Calculated properties

## intermetallic Y₂WMo (P4mm, #99)
PET-OMat-S (machine-learned potential) results
volume of the conventional unit cell (4 atoms): 92.71 Å³
volume per atom: 23.18 Å³

## Eu2H3Cl (P-3m1)
DFT-r2SCAN results
volume of the conventional unit cell: 93.67 Å³
number of atoms in the cell: 6
volume per atom: 15.61 Å³

## Au (Fm-3m)
DFT-r2SCAN results
volume of the conventional unit cell: 71.17 Å³
number of atoms in the cell: 4

## MnRuSb2 (P-3m1)
r2SCAN+rVV10 results
volume of the conventional unit cell (4 atoms): 79.40 Å³
volume per atom: 19.85 Å³

## thallium nickel palladium chloride Tl₂NiPdCl₆ (Fm3̄m, #225)
r2SCAN+rVV10 results
volume of the conventional unit cell (40 atoms): 910.4 Å³

## intermetallic Ag₅Sn (C2, #5)
DFT-r2SCAN results
volume of the conventional unit cell (12 atoms): 218.9 Å³
volume per atom: 18.24 Å³

## iron aluminum hydride Fe₃AlH (Pm3̄m, #221)
DFT-PBEsol results
volume of the conventional unit cell (5 atoms): 48.02 Å³

## titanium zinc germanide Ti₂ZnGe (P4/mmm, #123)
DFT-HSE06 results
volume of the conventional unit cell (4 atoms): 60.86 Å³
volume per atom: 15.21 Å³

## tungsten phosphide W₂P₃ (C2/m, #12)
PET-OMAD-S (machine-learned potential) results
volume of the conventional unit cell (Z = 4): 304.4 Å³
volume per atom: 15.22 Å³

## potassium silver gold sulfide K₂AgAuS₂ (Amm2, #38)
MACE-MPA-0 (machine-learned potential) results
volume of the conventional unit cell: 318.2 Å³
number of atoms in the cell: 12
volume per atom: 26.52 Å³

## La₄SbSe₂S (I4/mmm, #139)
DFT-PBE results
volume of the conventional unit cell: 471.4 Å³
number of atoms in the cell: 16
volume per atom: 29.46 Å³

## magnesium vanadium oxide Mg₈VO₉ (P3̄m1, #164)
DFT-r2SCAN results
volume of the conventional unit cell (Z = 1): 168.1 Å³

## zinc tin oxide ZnSn₃O₄ (P4mm, #99)
optB88-vdW results
volume of the conventional unit cell: 142.3 Å³
number of atoms in the cell: 8

## gadolinium gallium antimonide GdGa₂Sb (P4/mmm, #123)
DFT-r2SCAN results
volume of the conventional unit cell: 88.60 Å³
number of formula units Z: 1

## radium lanthanum iron oxide Ra₂LaFeO₆ (Fm3̄m, #225)
DFT-PBEsol results
remark: not the ground state
volume of the conventional unit cell: 593.7 Å³
number of atoms in the cell: 40
volume per atom: 14.84 Å³

## Li2TaNbO6 (P4/m)
SevenNet-l3i5 (machine-learned potential) results
volume of the conventional unit cell: 117.5 Å³
number of formula units Z: 1
volume per atom: 11.75 Å³

## intermetallic CrFe₂Ni₅ (I4/mmm, #139)
MEAM (force field) results
volume of the conventional unit cell (Z = 2): 181.2 Å³

## lithium manganese fluoride Li₂Mn₃F₁₂ (P312, #149)
r2SCAN+U results
volume of the conventional unit cell: 182.4 Å³
number of formula units Z: 1
volume per atom: 10.73 Å³

## intermetallic FePt₄Pd₄ (I4/mmm, #139)
PET-OMat-S (machine-learned potential) results
volume of the conventional unit cell: 269.5 Å³
number of formula units Z: 2

## In₂TeSe (P6₃mc, #186)
vdW-DF-C09 results
volume of the conventional unit cell: 260.3 Å³
number of formula units Z: 2

## Sn2GePb5 (R3m)
rev-vdW-DF2 results
volume of the conventional unit cell (hexagonal axes, Z = 3): 956.9 Å³
volume per atom: 39.87 Å³

## intermetallic TaNi₅ (P6̄2m, #189)
DFT-HSE06 results
volume of the conventional unit cell: 68.80 Å³
number of atoms in the cell: 6

## trirutile nickel antimonate
DFT-r2SCAN results
volume of the conventional unit cell (Z = 2): 200.5 Å³
volume per atom: 11.14 Å³

## vanadium tungsten boride V₂WB₆ (R3̄m, #166)
rMS-RPBEl results
volume of the conventional unit cell (hexagonal axes): 221.6 Å³
number of formula units Z: 3

## ZnBe2S3 (Cc)
MS-PBEl results
volume of the conventional unit cell: 389.1 Å³
number of atoms in the cell: 24

## Al₂PAs (P3m1, #156)
PET-OMat-S+D3(BJ) (machine-learned potential) results
volume of the conventional unit cell: 85.84 Å³
number of atoms in the cell: 4

## BaMo₂(PO₄)₃ (Cc, #9)
r2SCAN+U results
volume of the conventional unit cell (72 atoms): 1021 Å³
volume per atom: 14.18 Å³

## Sc₂AsTe (R3̄m, #166)
r2SCAN+rVV10 results
volume of the conventional unit cell (hexagonal axes, 12 atoms): 272.0 Å³

## β-tin silicon (I4₁/amd, #141)
GFN1-xTB (tight binding) results
volume of the conventional unit cell (4 atoms): 67.26 Å³

## AgCm3SnS7 (P63)
DFT-r2SCAN results
volume of the conventional unit cell (24 atoms): 541.0 Å³

## orthorhombic zinc silicon nitride
DFT (LDA) results
volume of the conventional unit cell (Z = 4): 160.8 Å³
volume per atom: 10.05 Å³

## zinc oxide (ZnO) (P4₂/mnm, #136)
DFT-HSE06 results
volume of the conventional unit cell: 99.92 Å³
number of atoms in the cell: 8
volume per atom: 12.49 Å³